Simulation summary

ordered Cs0.5K0.25Rb0.25CaSb (space group I4mm, tetragonal) was studied in r²SCAN, where its volume of the unit cell (24 atoms) equals 1009 Å³.
Within r2SCAN+rVV10, Hf12Ta2CdGa4C8Bi4 (space group P2/m, monoclinic) is found to have a volume of the unit cell (Z = 1) of 561.4 Å³ and a volume per atom of 18.11 Å³.
Mg3O2S (space group P-3m1) was studied in SevenNet-l3i5 (machine-learned potential), where its cell volume (6 atoms) equals 74.78 Å³ and its volume per atom equals 12.46 Å³.
Co6Pd (space group C2/m, monoclinic) was studied in GGA-PBEsol, where its volume of the conventional unit cell equals 155.6 Å³, its number of formula units Z equals 2 and its volume per atom equals 11.11 Å³.
Within SOGGA11, Rb2AuCuSe2 (space group C2/m, monoclinic) is found to have a volume of the unit cell (12 atoms) of 516.0 Å³ and a volume per atom of 43.00 Å³.
C11H10F2O2 (space group P-1, triclinic) was studied in r2SCAN+rVV10, where its cell volume equals 463.0 Å³, its number of formula units Z equals 2 and its volume per atom equals 9.260 Å³.
Sn4WO11 (space group P21/c) was studied in r²SCAN, where its cell volume equals 767.4 Å³ and its number of formula units Z equals 4.
hexagonal germanium dioxide was studied in GGA-PBEsol, where its cell volume V equals 122.6 Å³ and its number of formula units Z equals 3.
YNi2B2C (space group I4/mmm) was studied in GGA-PBE, where its volume of the unit cell (12 atoms) equals 131.0 Å³ and its volume per atom equals 10.91 Å³.
Within r²SCAN, Cs4Rb4Te3Se (space group I4mm) is found to have a cell volume (24 atoms) of 1286 Å³.
Within r2SCAN+D3(BJ), pyrochlore AgTaO3 (space group Fd-3m) is found to have a cell volume of 1120 Å³ and a number of atoms in the cell of 80.
Within r2SCAN+rVV10, Mg2CdZn2Se5 (space group Imm2, orthorhombic) is found to have a volume of the unit cell of 499.4 Å³ and a number of formula units Z of 2.
Within r²SCAN, calcium metaborate (space group P6_3, hexagonal) is found to have a unit cell volume of 500.1 Å³ and a number of formula units Z of 8.
VIr2Zn (space group P4/mmm, tetragonal) was studied in GGA-PBEsol, where its unit cell volume (Z = 1) equals 53.99 Å³.
Within r2SCAN+rVV10, VSe4Br (space group C2/c, monoclinic) is found to have a unit cell volume (24 atoms) of 574.3 Å³ and a volume per atom of 23.93 Å³.
MgCd5S6 (space group C222, orthorhombic) was studied in HSE, where its cell volume V (24 atoms) equals 600.8 Å³ and its volume per atom equals 25.03 Å³.
calcium fluoride (space group Fm-3m, cubic) was studied in r²SCAN, where its unit cell volume equals 160.9 Å³, its number of atoms in the cell equals 12 and its volume per atom equals 13.41 Å³.
Hf2GeSiO8 (space group Pmmm) was studied in PET-OMAD-S (machine-learned potential), where its cell volume equals 128.1 Å³ and its number of formula units Z equals 1.
Within r²SCAN, SrNbAsO2 (space group P4/mmm, tetragonal) is found to have a volume of the unit cell (Z = 1) of 86.86 Å³ and a volume per atom of 17.37 Å³.
Within r²SCAN, Na3Mg2OsO6 (space group C2/m) is found to have a cell volume V (24 atoms) of 257.3 Å³.
Within GFN1-xTB (tight binding), InGa4ScN6 (space group Cm, monoclinic) is found to have a conventional cell volume of 302.5 Å³, a number of formula units Z of 2 and a volume per atom of 12.60 Å³.
MgZnSnGeO6 (space group R3, rhombohedral) was studied in SevenNet-l3i5 (machine-learned potential), where its unit cell volume (hexagonal axes) equals 329.7 Å³, its number of formula units Z equals 3 and its volume per atom equals 10.99 Å³.
Na2InGaSe4 (space group I-4, tetragonal) was studied in GGA-PBEsol, where its cell volume V equals 448.1 Å³, its number of formula units Z equals 2 and its volume per atom equals 28.00 Å³.
TiNi7Hg3 (space group P-3, trigonal) was studied in r²SCAN, where its volume of the conventional unit cell (22 atoms) equals 309.1 Å³.
Within r²SCAN, NaTl2MoF6 (space group Fm-3m, cubic) is found to have a conventional cell volume of 636.4 Å³ and a number of atoms in the cell of 40.
Within GGA-PBE, high-temperature barium germanate is found to have a unit cell volume of 353.2 Å³ and a number of formula units Z of 4.
Within PET-OMAD-S (machine-learned potential), Al3BN4 (space group P-43m, cubic) is found to have a unit cell volume of 73.93 Å³, a number of atoms in the cell of 8 and a volume per atom of 9.242 Å³.
Mg2IrPtCu4 (space group I4/mmm, tetragonal) was studied in MS-B86bl, where its unit-cell volume equals 214.6 Å³ and its number of formula units Z equals 2.
Within r²SCAN, RuOs3B4 (space group P-6m2) is found to have a unit cell volume of 82.00 Å³ and a number of atoms in the cell of 8.
Within r²SCAN, Ta4Al2CN (space group P-3m1, trigonal) is found to have a unit cell volume of 111.9 Å³ and a number of atoms in the cell of 8.
LaNi2GeSb (space group P4/nmm, tetragonal) was studied in r2SCAN+rVV10, where its unit cell volume equals 185.0 Å³, its number of atoms in the cell equals 10 and its volume per atom equals 18.50 Å³.
Bi2Sb4Se4Te5 (space group Cm) was studied in PET-OMAD-S+D3(BJ) (machine-learned potential), where its volume of the conventional unit cell equals 842.3 Å³ and its number of atoms in the cell equals 30.